DFT results

* CuCo₅ in Cmmm, (100)-plane biaxial strain: +0.75%: r²SCAN cell volume per atom 11 Å³/atom
* Ca₃Cu₇Si₄ in C2/m: r²SCAN Ca-3d N(EF) per eV per Ca atom 0.32, Cu-3d N(EF) per eV per Cu atom 0.085, Si-3p N(EF) per eV per Si atom 0.37
* Ti₃Mo₂ in R3̄m: PBEsol lowest optical phonon frequency at Γ (imaginary shown as negative) 152.6 cm^-1
* BiCuTeO₆ in P2/c: r²SCAN enthalpy of formation -0.9 eV/atom
* K₂YF₅ in Pnma: r²SCAN heat capacity per unit mass at constant volume and 298 K 0.684 J g⁻¹ K⁻¹
* HfAuIn in I4/mmm: r²SCAN Re εr at 633 nm wavelength 13, absorptive part ε2 of the complex permittivity for 633 nm light 32
* AcMgAgP₂ in P3m1: r²SCAN enthalpy of formation -1.0 eV/atom
* WGe2 in I4/mmm, +1% uniaxial strain along [110]: optB88-vdW density of states within about 0.2 eV of the Fermi energy 0.322 states/eV per atom, average vF 4.355 10⁵ m/s, E_strained − E_unstrained 1.626 meV atom⁻¹, longitudinal stress in uniaxial tension (+) or compression (−) 3.143 GPa
* MgMoB4 in P6/mmm: r²SCAN mean imaginary dielectric constant ε₂ due to interband transitions at wavelengths of 800 to 2500 nm 36
* CrPt₆Ga in P4/mmm: r²SCAN unscreened plasma energy of the conduction electrons 4.74 eV, lowest unscreened intraband plasma energy over electric-field directions 4.51 eV, energy of the lowest-lying plasmon 21.90 eV, plasmonic FOM (−Re ε/Im ε) at 633 nm 0.08, fraction of incident sunlight absorbed by an opaque specimen 36 %, visible transmittance T_vis at a film thickness of 10 nm 16 %
* Mg₂LaSi₂ in P4/mmm: r²SCAN unit-cell edge length a 4.313 Å, length of lattice vector c 5.815 Å, ρ_calc 3.740 g cm⁻³, mean NN distance 2.688 Å
* CdAlPSe in R3m: HSE06 computed band gap Eg 2.4 eV
* CeFe₄Al₈ in I4/mmm: r²SCAN smallest iron–iron separation d_min 2.49 Å, first-neighbor distance r(Fe–Al) 2.54 Å, first-neighbor distance r(Ce–Al) 3.04 Å
* WOI₂Br₂ in C2/m: r2SCAN+rVV10 elastic stiffness C11 33.5 GPa, elastic stiffness C12 7.5 GPa, elastic stiffness C13 2.8 GPa, elastic stiffness C22 254 GPa, elastic stiffness C23 8.2 GPa, elastic stiffness C33 40.5 GPa
* PdGeSeS₂ in C2/m, free carriers (electrons): HSE06+SOC Seebeck coefficient at 600 K and a carrier concentration of 1e+18 cm⁻³ -590 μV K⁻¹, Seebeck coefficient at 600 K and a carrier concentration of 1e+19 cm⁻³ -393 μV K⁻¹, Seebeck coefficient at 600 K and a carrier concentration of 1e+20 cm⁻³ -212 μV K⁻¹, Seebeck coefficient at 600 K and a carrier concentration of 1e+21 cm⁻³ -97 μV K⁻¹
* InBi in P4/nmm, (001)-plane biaxial strain: +2.4%: WC average vF 6.836 10⁵ m/s
* Ti4ZnGa11 in P4mm: SevenNet-l3i5 (machine-learned potential) K0 103 GPa
* C₁₉H₁₃ClO in Pc: r2SCAN+rVV10 ⟨V_Bader⟩(C) 10.6 Å3, ⟨V_Bader⟩(H) 6.4 Å3, ⟨V_Bader⟩(O) 16.6 Å3, ⟨V_Bader⟩(Cl) 32.5 Å3
* C36H42Cr in C2: r2SCAN+rVV10 elastic stiffness C11 21.4 GPa, elastic stiffness C12 6.2 GPa, elastic stiffness C13 3.8 GPa, elastic stiffness C22 15.3 GPa, elastic stiffness C23 9.9 GPa, elastic stiffness C33 21.0 GPa
* CaSn₂O₃ in Pnma, nanosheet, 1-layer: rVV10 cleavage energy 0.4 J/m^2
* Pd₅AgAs in P4/mmm: r²SCAN 4d orbital population per Pd atom (occupied states) 9.3, EF-referenced center of mass of the occupied Pd 4d partial DOS -2.65 eV, 4d orbital population per Ag atom (occupied states) 9.8, EF-referenced center of mass of the occupied Ag 4d partial DOS -4.36 eV, 4s orbital population per As atom (occupied states) 1.6, EF-referenced center of mass of the occupied As 4s partial DOS -12.18 eV
* largely disordered Al₃Pt deposited on amorphous hafnium oxide, with 4.5 O/nm² at the interface: r²SCAN (remark: a learned potential made the glass; this method failed its lab check) effective workfunction Φ_eff 3.374 eV
* Ca₂Pt₃Ga₄Ge in P4̄m2: r²SCAN interband part of Im ε(ω) at a photon energy of 0.5 eV 87, interband part of Im ε(ω) at a photon energy of 0.75 eV 45, interband part of Im ε(ω) at a photon energy of 1 eV 34, interband part of Im ε(ω) at a photon energy of 1.25 eV 33, interband part of Im ε(ω) at a photon energy of 1.5 eV 22, interband part of Im ε(ω) at a photon energy of 2 eV 18
* KErO₂ in R3̄m, N(O), under the most favorable growth conditions for the defect: r2SCAN with HSE06 band edges defect formation energy of the +2 charge state for EF at the valence band edge 0.06 eV, defect formation energy of the +1 charge state for EF at the valence band edge 0.74 eV, defect formation energy of the 0 charge state for EF at the valence band edge 2.10 eV, defect formation energy of the -1 charge state for EF at the valence band edge 4.57 eV